monoclinic Zr2HfMn2S8 (space group C2/m)
functional: GAM
conventional cell volume (26 atoms): 587.9 Å³